DFT results

With r²SCAN, we obtain for eskolaite (chromia) a cell volume (hexagonal axes) of 289.2 Å³, a number of atoms in the cell of 30 and a volume per atom of 9.640 Å³. Calculations on NbTaC2 in P-6m2 with GGA-PBE yield a unit cell volume of 52.78 Å³, a number of formula units Z of 1 and a volume per atom of 13.20 Å³. Calculations on C16 CuAl2 with MACE-MPA-0 (machine-learned potential) yield a unit-cell volume of 179.0 Å³ and a number of formula units Z of 4. Calculations on ZnAg2F4 in I-4 with SevenNet-0 (machine-learned potential) yield a unit cell volume of 301.4 Å³ and a number of atoms in the cell of 14. Calculations on MoLaO4 in C2/c with r2SCAN+U yield a cell volume V of 330.2 Å³ and a number of atoms in the cell of 24. With optB86b-vdW, we obtain for magnesium indium sulfide in Imma a conventional cell volume (Z = 4) of 625.5 Å³. Calculations on Sn3Ga4Ge in I-42m with PET-OMAD-S (machine-learned potential) yield a unit-cell volume of 344.3 Å³, a number of formula units Z of 2 and a volume per atom of 21.52 Å³. Calculations on Ta2V3Si in P63/mmc with PET-OMat-S (machine-learned potential) yield a conventional cell volume (Z = 2) of 177.1 Å³ and a volume per atom of 14.76 Å³. Calculations on Al7NiNb2Ti2 in Imm2 with PET-OMat-S (machine-learned potential) yield a unit cell volume of 374.2 Å³, a number of formula units Z of 2 and a volume per atom of 15.59 Å³. Calculations on Ba4Sb2O9 in P63/m with r²SCAN yield a volume of the conventional unit cell of 531.0 Å³ and a number of atoms in the cell of 30. With GGA-PBEsol, we obtain for Cd4Sn3SeTe6 in C2/m a unit-cell volume (28 atoms) of 782.1 Å³. Calculations on ScNaRb2At6 in Fm-3m with r2SCAN+rVV10 yield a cell volume V (Z = 4) of 1798 Å³. Calculations on Ti6SiC2N2 in C2/m with GFN1-xTB (tight binding) (remark: doubtful: it relaxed to a cell whose proportions differ from the given one's by over 8%) yield a cell volume V of 250.4 Å³ and a number of atoms in the cell of 22. Calculations on AlAg4Cu4 in Cm with HSE yield a unit cell volume of 268.2 Å³ and a number of atoms in the cell of 18. With r²SCAN, we obtain for MgLa2O4 in P42/ncm a volume of the unit cell (Z = 4) of 385.6 Å³. Calculations on Ta2BN in Cmcm with r²SCAN yield a unit cell volume (16 atoms) of 174.4 Å³.